Sr8As3PBr4 (R-3m); r2SCAN+rVV10; volume: 32.2 Å³/atom